Simulation summary

Formula	Space group	System	Functional	Result
rhombohedral ZrNb₃Fe	R3m	-	DFT (r2SCAN)	volume per atom 17.0 Å3/atom
rhombohedral Y₂MgIrO₆	R3	-	DFT (r2SCAN)	main component V_zz of the EFG tensor at Mg 0.40 ×10²¹ V/m²; EFG asymmetry (Mg) 0.47; unsigned quadrupole coupling constant (QCC) of Mg 1.94 MHz; highest nuclear quadrupole resonance frequency of magnesium 0.561 MHz
cubic ordered Mg₀.₇₅Zn₀.₂₅O	Pm-3m	biaxially strained by -1% in the (001) plane	DFT (r2SCAN)	mean phonon thermal conductivity κ_ph at a temperature of 300 K 28.22 W m-1 K-1; 300 K lattice thermal conductivity (LTC) transverse to the c axis 29.33 W m-1 K-1; phonon thermal conductivity along the c-axis at 300 K 26.00 W m-1 K-1; isotopically pure lattice thermal conductivity κ_pure at 300 K, averaged over x, y and z 29.48 W m-1 K-1
monoclinic Hf₂Ga₂Al₃	C2/m	-	DFT (r2SCAN)	DOS at the Fermi level 0.26 per eV per atom
rhombohedral SbNOF₆	R3	-	hybrid DFT (HSE06)	calculated min. direct gap 4.74 eV
monoclinic ordered MoSi₀.₅Ge₀.₅	P2/m	-	hybrid DFT (HSE06)	lowest zone-center optical phonon frequency (negative if imaginary) -132.6 cm-1
Ag2Zn2AlGaTe6	P1	-	BEEF-vdW	formation energy per atom -0.35 eV/atom
monoclinic Rb₂Li₂RhO₄	C2/m	-	DFT (r2SCAN)	total magnetic moment per atom 0.11 μB per atom
monoclinic K₆Ag₂IBr₃	C2	-	DFT (PBEsol)	static dielectric constant κ 6.4
monoclinic bismuth phosphate	P2₁/m	hole-type charge carriers	HSE06 with spin–orbit coupling	absolute Seebeck coefficient S(T = 600 K) at doping level N = 1e+18 cm⁻³ 653 uV/K; absolute Seebeck coefficient S(T = 600 K) at doping level N = 1e+19 cm⁻³ 455 uV/K; absolute Seebeck coefficient S(T = 600 K) at doping level N = 1e+20 cm⁻³ 263 uV/K; absolute Seebeck coefficient S(T = 600 K) at doping level N = 1e+21 cm⁻³ 117 uV/K
tetragonal W₂MoSn	P4/nmm	-	DFT (r2SCAN)	volume per atom 17.4 Å3/atom
tetragonal Ba₃GeO₅	P4/ncc	-	DFT (r2SCAN)	K_0 62 GPa
tetragonal Mn₂FeOs(111)	P4/mmm	-	DFT (r2SCAN)	WF 4.74 eV
CaRhZn	Pnma	-	DFT (r2SCAN)	CIE 1976 lightness 79; a* (CIELAB colour) 0.00; CIELAB b* 1; C* 1
hexagonal Y₃RhAl₃Sn₂(10-10)	P-62m	thickness t = 6.2 Å	DFT (r2SCAN)	density of states N(E) averaged over approximately E_F ± 0.2 eV 0.673 states/eV per atom
hexagonal Zr₄InGeC₂	P-6m2	-	DFT (r2SCAN)	orbital-resolved DOS at E_F for Zr 4d (eV⁻¹ per Zr atom) 0.52; orbital-resolved DOS at E_F for In 5s (eV⁻¹ per In atom) 0.025; orbital-resolved DOS at E_F for In 5p (eV⁻¹ per In atom) 0.17; orbital-resolved DOS at E_F for Ge 4s (eV⁻¹ per Ge atom) 0.022; orbital-resolved DOS at E_F for Ge 4p (eV⁻¹ per Ge atom) 0.32; orbital-resolved DOS at E_F for C 2p (eV⁻¹ per C atom) 0.051
cubic RhZn₃	Pm-3m	-	DFT (r2SCAN)	formation energy per atom -0.36 eV/atom
monoclinic Tl₂VF₆	C2/m	-	r2SCAN+U	avg. Bader vol. (Tl) 26.6 Å3; avg. Bader vol. (V) 6.5 Å3; avg. Bader vol. (F) 13.9 Å3
orthorhombic cadmium sulfide	Pmmn	Cl on the S site (site 1 of 2), 1 in every 12 substituted	MACE-MPA-0 (machine-learned potential)	ΔE_sub -0.04 eV
trigonal Au₄ZnIn₂Sn₃	P3m1	-	DFT (r2SCAN)	orbital-resolved DOS at E_F for Au 5d (eV⁻¹ per Au atom) 0.095; orbital-resolved DOS at E_F for Zn 3d (eV⁻¹ per Zn atom) 0.005; orbital-resolved DOS at E_F for In 5s (eV⁻¹ per In atom) 0.12; orbital-resolved DOS at E_F for In 5p (eV⁻¹ per In atom) 0.32; orbital-resolved DOS at E_F for Sn 5s (eV⁻¹ per Sn atom) 0.10; orbital-resolved DOS at E_F for Sn 5p (eV⁻¹ per Sn atom) 0.40
KB6	Pm-3m	-	rVV10	formation energy per atom -0.09 eV/atom
cubic Sc₃Ni₂₀B₆	Fm-3m	-	DFT (r2SCAN)	450 nm reflectance 47 %; 550 nm reflectance 53 %; 633 nm reflectance 58 %; 650 nm reflectance 58 %
monoclinic N₂TeS₂	C2/m	-	r2SCAN+rVV10	avg. Bader vol. (N) 18.9 Å3; avg. Bader vol. (Te) 19.5 Å3; avg. Bader vol. (S) 29.5 Å3
cubic KMoO₃	Pm-3m	-	DFT (r2SCAN)	ρ 5.06 g/cm³; E_coh 5.22 eV/atom; N(E_F) 0.214 per eV per atom